With r²SCAN+rVV10 with HSE06 band edges, we obtain for a fluorite CaF2(111)/rock-salt LuN(100) heterostructure a valence-band offset (film minus the substrate) of -6.10 eV and a conduction-band offset (film minus the substrate) of 2.33 eV.